* Mo2N in P63/mmc: DFT-r2SCAN total magnetic moment per atom 0.00 Bohr magnetons per atom
* FeCrO4 (iron(II) chromate), isolated sheet, uniaxial ΔL/L_0 = +3% along the in-plane direction orthogonal to a shortest lattice vector: DFT-PBE total magnetic moment per atom 0.68 Bohr magnetons per atom